Calculations on monoclinic TiAsSe (C2/m, no. 12) with r2SCAN+rVV10 yield a volume of the unit cell (12 atoms) of 212.2 Å³. Calculations on tetragonal YScRuAg (P4mm, no. 99) with vdW-DF2 yield a volume of the unit cell (4 atoms) of 86.18 Å³. With DFT-r2SCAN, we obtain for hexagonal Ga5AlAs6 (P63cm, no. 185) a volume of the unit cell (Z = 2) of 546.2 Å³. With DFT-r2SCAN, we obtain for tetragonal Nb5W4Mo (P4/mmm, no. 123) a volume of the unit cell of 167.8 Å³, a number of atoms in the cell of 10 and a volume per atom of 16.78 Å³. With PET-OMAD-S (machine-learned potential), we obtain for orthorhombic Ba2CaZn (Cmm2, no. 35) a volume of the unit cell (Z = 2) of 315.8 Å³ and a volume per atom of 39.48 Å³. Calculations on cubic CaCu4In (F-43m, no. 216) with HSE03 yield a volume of the unit cell of 387.3 Å³ and a number of formula units Z of 4. With r2SCAN+rVV10, we obtain for tetragonal Be2GeSe4 (I-4, no. 82) a volume of the unit cell of 284.9 Å³ and a number of atoms in the cell of 14. With SevenNet-l3i5 (machine-learned potential), we obtain for hexagonal LuNiPb (P-62m, no. 189) a volume of the unit cell of 182.9 Å³ and a number of formula units Z of 3. With r2SCAN+SOC, we obtain for hexagonal BaZnSn (P63/mmc, no. 194) a volume of the unit cell of 190.0 Å³, a number of atoms in the cell of 6 and a volume per atom of 31.67 Å³. With DFT-r2SCAN, we obtain for WPt2 (Immm) a volume of the unit cell of 90.99 Å³, a number of formula units Z of 2 and a volume per atom of 15.17 Å³. Calculations on SnSe2 (Fd-3m) with MACE-MPA-0 (machine-learned potential) yield a volume of the unit cell (48 atoms) of 1341 Å³ and a volume per atom of 27.95 Å³. With r2SCAN+U, we obtain for monoclinic Cu2FeAlO5 (Cc, no. 9) a volume of the unit cell of 366.5 Å³, a number of atoms in the cell of 36 and a volume per atom of 10.18 Å³. Calculations on Ti4S2Se5Te (P3m1) with r2SCAN+rVV10 yield a volume of the unit cell of 263.8 Å³, a number of atoms in the cell of 12 and a volume per atom of 21.99 Å³. Calculations on cubic ZrTiCo2 (Fm-3m, no. 225) with DFT-r2SCAN yield a volume of the unit cell of 239.8 Å³ and a number of formula units Z of 4. Calculations on tetragonal K2InGaSe4 (I-42m, no. 121) with DFT-PBEsol yield a volume of the unit cell (16 atoms) of 425.2 Å³. Calculations on monoclinic Cd3PbSn2S6 (Pm, no. 6) with DFT-HSE06 yield a volume of the unit cell (12 atoms) of 282.3 Å³.